We ran DFT-PBEsol on YVO4 in Cmcm and found that its transverse sound velocity v_t of the polycrystalline aggregate is 2.999 km/s and its Debye characteristic temperature from elastic data is 405.8 K.